DFT results

compound; space group; system; functional; remark; result
nickel carbonate; #167; at T = 300 K; r2SCAN+U; -; "lattice thermal conductivity 14 W/(m K); isotopically pure lattice thermal conductivity 15 W/(m K); lattice thermal conductivity in 100 nm grains 10 W/(m K); lattice thermal diffusivity 5.2 mm²/s; isochoric heat capacity 2.78 MJ/(m³ K); heat capacity weighted anharmonic linewidth percent of frequency 1.0"
G-phase Mg₆Ni₁₆Si₇; -; -; r2SCAN; -; net magnetic moment 0.0 μB per atom
SrFI on MoSi2N4; -; -; r2SCAN+rVV10 with HSE06 band edges; -; electron barrier from the lower sheet into the upper 1.79 eV
Cd2HgSeTe2; P3m1; -; r2SCAN; -; "lowest optical phonon at the zone centre (negative if imaginary) 20.93 cm⁻¹; mean lattice thermal conductivity at 300 K 1.609 W/(m K); lattice thermal conductivity across the c axis at 300 K 1.670 W/(m K); lattice thermal conductivity along the c axis at 300 K 1.488 W/(m K); mean lattice thermal conductivity at 300 K with a single isotope of each element 1.617 W/(m K)"
AlP₀.₃₇₅As₀.₆₂₅/Ga₀.₂₅Al₀.₇₅As heterojunction, (001) orientation, at the in-plane lattice constant of GaAs; -; -; HSE06 with spin–orbit coupling; -; "electron barrier from the first layer into the second 0.304 eV; hole barrier from the first layer into the second -0.278 eV; calculated first layer's gap 1.935 eV; calculated second layer's gap 1.961 eV"
Sr₃Sn(0 0 1) surface; #62; -; r2SCAN; -; adsorption energy of whole N2 in r2SCAN -1.90 eV
ReNi₇; #187; -; PET-OMat-S (machine-learned potential); -; "shear modulus (Hill average) 89.03 GPa; Young's modulus (Hill average) 236.5 GPa; elastic constant C11 370.8 GPa; elastic constant C12 177.4 GPa; elastic constant C13 141.8 GPa; elastic constant C33 404.4 GPa"
AgCrO₃F; #12; -; r2SCAN; -; "elastic constant (C11) 17.3 GPa; elastic constant (C12) 13.2 GPa; elastic constant (C13) 11.8 GPa; elastic constant (C22) 26.5 GPa; elastic constant (C23) 12.6 GPa; elastic constant (C33) 34.8 GPa"
LuFeCo; #74; -; r2SCAN; -; "shear modulus 58 GPa; Young's modulus 150 GPa"
ordered Mg₀.₄Hg₀.₂Zn₀.₄Te; #160; -; PBEsol; -; volume 31 Å³ per atom
NaMgBO₃; #15; -; r2SCAN; -; "mean linear thermal expansion (100 K) 7.8 ppm/K; mean linear thermal expansion (200 K) 13.6 ppm/K; mean linear thermal expansion (300 K) 15.8 ppm/K; mean linear thermal expansion (400 K) 16.9 ppm/K"
Mg₃ZrTi₂N₆; #12; V_Ti center, defect formation energy minimized over growth conditions; r2SCAN with HSE06 band edges; "further charges may be stable; By its imaginary polar vibration the perfect crystal would distort at 0 K, and these numbers are for the undistorted form"; formation energy with Fermi level in mid gap 5.69 eV
silver bismuth telluride; #122; -; r2SCAN; doubtful: the cell is unstable against strain in DFT; "elastic constant C11 39.80 GPa; elastic constant C12 34.67 GPa; elastic constant C13 34.39 GPa; elastic constant C33 41.65 GPa; elastic constant C44 -32.57 GPa"
PdPt2In4; R-3m; -; r2SCAN; -; "field gradient Vzz (Pd) -13.1 ×10²¹ V/m²; field gradient's asymmetry (Pd) 0.00; quadrupole coupling size (Pd) 209 MHz; highest NQR line (Pd) 62.6 MHz"
Ba₇Bi₂SbO₂; #139; -; r2SCAN+rVV10; -; "elastic constant (C11) 71.6 GPa; elastic constant (C12) 25.3 GPa; elastic constant (C13) 26.2 GPa; elastic constant (C33) 51.2 GPa; elastic constant (C44) 18.3 GPa; elastic constant (C66) 24.3 GPa"
Sr4Ca4Mn5Fe3O24; P1; -; r2SCAN+U; -; "states at the Fermi level per eV per atom of its element (Sr 4d) 0.002; states at the Fermi level per eV per atom of its element (Ca 3d) 0.003; states at the Fermi level per eV per atom of its element (Mn 3d) 0.033; states at the Fermi level per eV per atom of its element (Fe 3d) 0.15; states at the Fermi level per eV per atom of its element (O 2p) 0.089"
VBr₂·2H₂O; #12; -; r2SCAN+U+rVV10; -; "electron density of states mass 3.6 m_e; effective density of conduction states at 300 K 1.7e+20 per cm³; distance to the next conduction band of its spin 0.61 eV; hole mass 46 m_e; hole density of states mass 18 m_e; effective density of valence states at 300 K 1.9e+21 per cm³"
SrYAuSTe₂; #63; -; HSE06; -; calculated band gap 1.4 eV
ZrSb₄O₁₂; #139; -; r2SCAN; -; "electron mass (in the ab plane) 0.47 m_e; electron mass (along c) 0.34 m_e"
YbMnSi; #62; -; r2SCAN; -; sizes of spin moments (with spin-orbit coupling, Mn) 3.71 μB
VRe₇; #123; -; OFR2; -; volume 14 Å³ per atom
aluminum nitride; -; (V_Al + Zn_Al) complex; HSE06; "Zn_Al–v_Al(-4) may not be converged; Zn_Al–v_Al can rearrange into a lower defect; v_Al can rearrange into a lower defect"; binding energy (positive if they attract) (Fermi level at the conduction band's bottom) -1.45 eV
Nb2Ni2GeSi; Pmc21; -; OFR2; -; density of states within about 0.4 eV of the Fermi level 0.622 states/eV per atom
CaTcIrSi₂; #119; -; r2SCAN; -; resistivity times mean free path along worst axis 97.1 ×10⁻¹⁶ Ω m²